Computed values

According to DFT (r2SCAN), Ru<sub>2</sub>Si (ruthenium silicide) (Pnma, No. 62) has a unit-cell volume (12 atoms) of 155.9 Å³ and a volume per atom of 12.99 Å³. According to optB86b-vdW, Pb<sub>4</sub>CdS<sub>3</sub>Se<sub>2</sub> (I4mm, No. 107) has a unit-cell volume of 525.8 Å³ and a number of atoms in the cell of 20. According to DFT (r2SCAN), AlB2-type HfB<sub>2</sub> (P6/mmm, No. 191) has a unit-cell volume (3 atoms) of 29.57 Å³. According to SevenNet-0 (machine-learned potential), Li<sub>2</sub>IrReO<sub>6</sub> (lithium iridium rhenium oxide) (R3, No. 146) has a unit-cell volume (hexagonal axes) of 307.2 Å³ and a number of atoms in the cell of 30. According to DFT (r2SCAN), Ba<sub>6</sub>ZrO<sub>8</sub> (barium zirconium oxide) (Fm-3m, No. 225) has a unit-cell volume (60 atoms) of 1251 Å³. At the DFT (PBEsol) level, InAl<sub>2</sub>P<sub>2</sub>Bi (P3m1, No. 156) shows a unit-cell volume (Z = 1) of 149.7 Å³. At the DFT (r2SCAN) level, Cd<sub>2</sub>InN (cadmium indium nitride) (R-3m, No. 166) shows a unit-cell volume (hexagonal axes, 12 atoms) of 225.4 Å³. At the DFT (r2SCAN) level, MoCoNi<sub>2</sub>Si<sub>5</sub> (molybdenum cobalt nickel silicide) (Imm2, No. 44) shows a unit-cell volume of 239.5 Å³ and a number of formula units Z of 2. At the SevenNet-l3i5+D3(BJ) (machine-learned potential) level, ordered KCl<sub>0.5</sub>Br<sub>0.5</sub> (R-3m, No. 166) shows a unit-cell volume (hexagonal axes) of 395.4 Å³ and a number of atoms in the cell of 12. According to DFT (PBEsol), LiCu<sub>2</sub>Si (lithium copper silicide) (Fm-3m, No. 225) has a unit-cell volume of 183.9 Å³ and a number of formula units Z of 4. According to BEEF-vdW, LaInGaAl2 (Cmcm) has a unit-cell volume (20 atoms) of 456.6 Å³ and a volume per atom of 22.83 Å³. At the MACE-MPA-0 (machine-learned potential) level, ScAlGeO (R-3m) (remark: doubtful: it relaxed to a cell whose proportions differ from the given one's by over 8%) shows a unit-cell volume (hexagonal axes) of 396.8 Å³ and a number of atoms in the cell of 24. At the r2SCAN-L level, Co2Sn2Si (P-3m1) shows a unit-cell volume (Z = 1) of 89.04 Å³. At the r2SCAN+rVV10 level, SnPbTe2 (P4/mmm) shows a unit-cell volume (4 atoms) of 132.0 Å³. At the DFT (LDA) level, cubic Hf<sub>3</sub>N<sub>4</sub> shows a unit-cell volume of 286.6 Å³ and a number of atoms in the cell of 28. According to DFT (r2SCAN), the Cu-Al compound CuAl<sub>4</sub> (R-3m, No. 166) has a unit-cell volume (hexagonal axes, 15 atoms) of 223.7 Å³.